Computed values

TlH2PO3 (space group Pna21, #33) | DFT (r2SCAN) | B/G ratio 1.70 | speed of sound (longitudinal) 2.22 km s⁻¹ | shear sound velocity 1.27 km s⁻¹ | average sound velocity 1.41 km s⁻¹ | Debye temp. 173 K | amorphous limit of the lattice thermal conductivity 0.45 W/(m·K)
HfNi12Zn2Ga (space group P4/mmm, #123) | DFT (r2SCAN) (remark: metallic, and in good metals electrons carry most of the heat) | B/G ratio 2.25 | speed of sound (longitudinal) 5.64 km s⁻¹ | shear sound velocity 2.98 km s⁻¹ | average sound velocity 3.33 km s⁻¹ | Debye temp. 440 K | amorphous limit of the lattice thermal conductivity 1.3 W/(m·K)
Nb5V2 (space group I4/mmm, #139) | DFT (r2SCAN) (remark: metallic, and in good metals electrons carry most of the heat) | B/G ratio 4.51 | speed of sound (longitudinal) 4.90 km s⁻¹ | shear sound velocity 2.03 km s⁻¹ | average sound velocity 2.29 km s⁻¹ | Debye temp. 265 K | amorphous limit of the lattice thermal conductivity 0.75 W/(m·K)
Ir3PtGe4 (space group Pm, #6) | DFT (r2SCAN) (remark: metallic, and in good metals electrons carry most of the heat) | B/G ratio 2.47 | speed of sound (longitudinal) 4.50 km s⁻¹ | shear sound velocity 2.31 km s⁻¹ | average sound velocity 2.58 km s⁻¹ | Debye temp. 307 K | amorphous limit of the lattice thermal conductivity 0.81 W/(m·K)